Simulation summary

According to r2SCAN+rVV10, GaMgAgTe3 (space group Cm) has a calculated smallest direct band-gap energy Eg,dir of 0.61 eV.